Computed values

compound	symmetry	system	theory	remark	result
NaTl intermetallic	Cmcm	-	DFT (r2SCAN)	-	resistivity × MFP, worst axis 39.5 ×10⁻¹⁶ Ω m²
CsICl₆(11-20) surface	R-3m	15.0 Å film	hybrid DFT (HSE06)	-	surface ionisation energy 7.70 eV
Mg2NbRh4In	P4/mmm	-	DFT (r2SCAN)	-	formation energy from the elements -0.63 eV per atom
SrCaNi(PO₄)₂	P-1	-	r2SCAN+U	-	formation energy from the elements -2.81 eV per atom
Y₇Rh₃ intermetallic	P6₃mc	-	DFT (r2SCAN)	-	total magnetic moment per atom 0.03 μ_B/atom
lithium radium antimonide (Li₄RaSb₂)	R-3m	+0.5% biaxial strain in the (0001) plane	hybrid DFT (HSE06)	without LO-TO splitting	ω_max(Γ) 354 cm-1
BeAl2SiN4	I-42m	B on Si's site, in the growth that favours it most	r2SCAN with HSE06 band edges	further charges may be stable	defect formation energy at the valence band maximum (q = +2) 1.45 eV; defect formation energy at the valence band maximum (q = +1) 2.63 eV; defect formation energy at the valence band maximum (q = 0) 3.20 eV; defect formation energy at the valence band maximum (q = -1) 4.97 eV
Tl₂Cu₂GeTe₄	Fmm2	-	DFT (r2SCAN)	-	total magnetic moment per atom 0.00 μ_B/atom
yttrium niobium rhodium antimonide (YNbRh₂Sb₂)	Pmn2₁	-	DFT (r2SCAN)	-	density of states effective mass for electrons 1.4 mₑ; 300 K effective density of conduction-band states NC 4.4e+19 cm^-3; E_CB2 − E_CB1 0.00 eV; effective hole mass 0.78 mₑ; valence-band density-of-states effective mass 1.4 mₑ; valence-band effective DOS at 300 K 4.4e+19 cm^-3
rubidium cobalt chloride (RbCoCl₃)	P6₃/mmc	-	r2SCAN+U+rVV10	-	centroid of the Rb-projected phonon DOS 60 cm-1; centroid of the Co-projected phonon DOS 161 cm-1; centroid of the Cl-projected phonon DOS 165 cm-1
Cs₂Al₂As₂S	C2/m	at 8 GPa	hybrid DFT (HSE06)	-	min. optical phonon freq. at Γ (imag. as negative) 62.71 cm-1
In₇P₅S₃	R3m	-	hybrid DFT (HSE06)	-	calculated Eg^dir 1.54 eV
potassium thallium indium telluride (KTlIn₂Te₄)	I422	-	r2SCAN+rVV10	-	volume per atom 33.1 Å³/atom
Ba₈Pd₃Cu intermetallic	R-3m	-	r2SCAN+rVV10	-	resistivity × MFP, worst axis 42.7 ×10⁻¹⁶ Ω m²; spin polarization of the current 52 %
Ca₃Mn₂Si₄O₁₄	C2/c	at 300 K	r2SCAN+U	-	cubic anharmonicity of the forces at classical thermal amplitudes as a percentage of the harmonic term 14; percentage of the inverse lifetime of heat-carrying phonons due to four-phonon collisions 18; coherences' conductivity κC as a percentage of total lattice thermal conductivity 37
FeIr3	I4/mmm	double counting: fixed, kelvin: 600	r2SCAN+DMFT at 600 K with a fixed double counting, paramagnetic	-	energy gap from paramagnetic DMFT 0.0 eV; largest equal-time local moment ⟨m_z²⟩^(1/2) from dynamical mean-field theory (DMFT) 2.09 Bohr magnetons
terbium palladium arsenide (TbPdAs)	Pnma	(210) surface plane	DFT (r2SCAN)	-	surface energy 0.95 J m-2
V2MnIr3	Cmmm	-	DFT (r2SCAN)	-	interband contribution to ε2 at 3 eV 29; interband contribution to ε2 at 5 eV 9.7
ilmenite-type NiMnO3	R-3	-	r2SCAN+U	-	depth of the other spin channel's band edge below the valence band maximum 0.08 eV; fully spin-polarised energy range at the bottom of the conduction band 0.69 eV
W2MoS6	P3m1	-	r2SCAN+rVV10 shifted to the HSE06 gap	-	refractive index for 589 nm light polarised normal to the c axis 4.43; refractive index along the c axis at 589 nm 2.95
yttrium iron iridium phosphide (Y₂FeIr₃P₄)	P-4m2	-	DFT (r2SCAN)	-	resistivity × MFP, worst axis 71.2 ×10⁻¹⁶ Ω m²
titanium phosphide (TiP₄)	C2/c	-	DFT (r2SCAN)	-	resistivity × MFP, worst axis 80.3 ×10⁻¹⁶ Ω m²
sodium lithium neptunium bromide (Na₂LiNpBr₆)	R3	-	hybrid DFT (HSE06)	-	calculated Eg^dir 3.76 eV
L12 CrPt3	Pm-3m	-	DFT (r2SCAN)	-	Cr 3d electron count per atom (filled states) 4.9; chromium 3d band centre (filled states only, Fermi level at zero) -2.09 eV; Pt 5d electron count per atom (filled states) 8.9; platinum 5d band centre (filled states only, Fermi level at zero) -3.67 eV